Simulation summary

According to r2SCAN, Sc6Se5S [C2/m] has an energy above hull (E$_{hull}$) of 14 meV/atom, a cohesive energy of 5.20 eV per atom, an electronic density of states at the Fermi level N(E$_F$) of 0.12 per eV per atom, a bare Sommerfeld coefficient of 3.5 mJ/(mol K²) and a theoretical density of 4.80 g cm⁻³.

At the r2SCAN level, Ni1 Pt6 V1 [P4/mmm] shows an energy above hull (E$_{hull}$) of 0.0 meV/atom, a cohesive energy of 5.76 eV per atom, an electronic density of states at the Fermi level N(E$_F$) of 1.00 per eV per atom, a bare Sommerfeld coefficient of 18.80 mJ/(mol K²), a theoretical density of 18.32 g cm⁻³ and a formation energy with SOC of -0.319 eV per atom.